DFT results

Formula  Space group  Theory  Result
CaSbO2I  Cmcm, orthorhombic  r2SCAN  shortest Sb–O bond length 2.11 Å; shortest Ca–O bond length 2.38 Å; shortest Ca–I bond length 3.40 Å
BaRuPF  P4/nmm, tetragonal  r2SCAN  shortest Ru–P bond length 2.34 Å; shortest Ba–F bond length 2.61 Å
SrZn3As3  P6_3/m, hexagonal  r2SCAN+rVV10  shortest Zn–As bond length 2.43 Å; shortest Sr–As bond length 3.21 Å
Th3Ge2  P4/mbm, tetragonal  r2SCAN  first-neighbor distance r(Ge–Ge) 2.74 Å; shortest Th–Ge bond length 3.09 Å
K3Sc3TiS8  R-3m, rhombohedral  r2SCAN  shortest Ti–S bond length 2.48 Å; shortest Sc–S bond length 2.58 Å; shortest K–S bond length 3.14 Å
TiAgIn  Cmcm  r2SCAN  shortest Ag–In bond length 2.87 Å; first-neighbor distance r(Ti–Ti) 2.92 Å
V7Mo2  C2/m, monoclinic  r2SCAN  shortest V–Mo bond length 2.57 Å; first-neighbor distance r(V–V) 2.59 Å
LiCe2Br8  C2/m, monoclinic  r2SCAN+rVV10  shortest Li–Br bond length 2.69 Å; shortest Ce–Br bond length 2.86 Å